DFT results

G₀W₀@HSE06 with spin-orbit coupling run on MgHfPt₂Sb₂ (P4̄m2, no. 115) finished: inversion energy by G0W0 (negative if inverted) = 0.29 eV, margin of the class by G0W0 = 0.29 eV